Calculated properties

- BaAu₂GeS₄ [#23]: r2SCAN+rVV10 C11 90.0 GPa, C12 36.3 GPa, C13 22.6 GPa, C22 40.8 GPa, C23 27.3 GPa, C33 53.1 GPa
- K2Pt(CN)4Br2 [P21/c]: DFT-r2SCAN C44 7.7 GPa, C55 11.2 GPa, C66 9.2 GPa, C15 -3.5 GPa, C25 1.6 GPa, C35 4.8 GPa
- Mn₂Au₃ [#139]: DFT-r2SCAN C11 137 GPa, C12 126 GPa, C13 105 GPa, C33 204 GPa, C44 61.2 GPa, C66 85.8 GPa
- GaPO4 [Cc]: DFT-r2SCAN C11 109 GPa, C12 16.1 GPa, C13 50.8 GPa, C22 36.9 GPa, C23 23.6 GPa, C33 106 GPa
- LaAuO [#166]: DFT-r2SCAN C11 130 GPa, C12 71.6 GPa, C13 69.8 GPa, C33 99.6 GPa, C44 49.8 GPa, C14 14.4 GPa
- C₄H₁₂N₂O₁₃Sr₂ [#2]: r2SCAN+rVV10 C45 -4.1 GPa, C46 4.9 GPa, C56 -3.5 GPa
- CaIr2P2 [P3221]: DFT-r2SCAN C11 202 GPa, C12 121 GPa, C13 111 GPa, C33 257 GPa, C44 68.4 GPa, C14 4.9 GPa
- RhTiTe4 [C2/m]: r2SCAN+rVV10 C46 -0.7 GPa